K₆Mg₅(CO₃)₈ [R3̄m] / r²SCAN+rVV10 / unit cell volume (hexagonal axes, 129 atoms) 1502 Å³
VMnFeGa [P4₂/mmc] / DFT-PBEsol / conventional cell volume (Z = 2) 91.85 Å³ / volume per atom 11.48 Å³
Ag₃Pt₃NiSn [Amm2] / DFT-r2SCAN / unit cell volume (16 atoms) 256.6 Å³ / volume per atom 16.04 Å³
MgPbSn₂Te₄ [P2/m] / DFT-PBEsol / cell volume V (Z = 1) 244.4 Å³ / volume per atom 30.55 Å³
FeMnPtPd2Ni3 [Pm] / DFT-r2SCAN / conventional cell volume (Z = 1) 105.0 Å³ / volume per atom 13.12 Å³
BPSe₃ [P2₁3] / DFT-r2SCAN / volume of the conventional unit cell (20 atoms) 718.2 Å³
GaO [Imm2] / DFT-r2SCAN / volume of the unit cell (8 atoms) 122.3 Å³ / volume per atom 15.29 Å³
Ti2Pt3Ni3 [Pmmm] / DFT-r2SCAN / volume of the conventional unit cell (8 atoms) 106.7 Å³
Ba₄S₃Te [Pmmm] / rev-vdW-DF2 / cell volume V (8 atoms) 288.1 Å³
LuRh₃B₂ [P6/mmm] / DFT-PBEsol / cell volume V (6 atoms) 76.03 Å³
Sr3Au4As2 [C2/m] / r²SCAN+rVV10 / conventional cell volume 440.8 Å³ / number of atoms in the cell 18
AuGa [Cmmm] / PET-OMat-S (machine-learned potential) / unit cell volume 76.33 Å³ / number of formula units Z 2
CdHg₂S₃ [Cmc2₁] / DFT-PBE / unit cell volume 638.5 Å³ / number of formula units Z 4
ThBe₂Ge₂ [I4/mmm] / DFT-r2SCAN / cell volume V 166.4 Å³ / number of formula units Z 2
rock-salt HfN [Fm3̄m] / revTPSS / cell volume V (Z = 4) 92.48 Å³
Sb3S4Cl [P21] / r²SCAN+rVV10 / unit cell volume (Z = 2) 408.5 Å³